Within r2SCAN, ZrTi2Ni2Pd2As4 (space group Pm, no. 6) is found to have a plasma frequency of 0.87 eV, a rms Fermi velocity of 1.97 ×10⁵ m/s, a resistivity times mean free path of 134 ×10⁻¹⁶ Ω m², a lowest plasma frequency of 0.64 eV, a highest plasma frequency of 1.07 eV and a resistivity times mean free path along best axis of 86.7 ×10⁻¹⁶ Ω m².
Within r2SCAN, Mo2Rh9Pd (space group P4/mmm) is found to have a plasma frequency of 5.20 eV, a rms Fermi velocity of 4.44 ×10⁵ m/s, a resistivity times mean free path of 8.70 ×10⁻¹⁶ Ω m², a lowest plasma frequency of 3.94 eV, a highest plasma frequency of 5.72 eV and a resistivity times mean free path along best axis of 7.24 ×10⁻¹⁶ Ω m².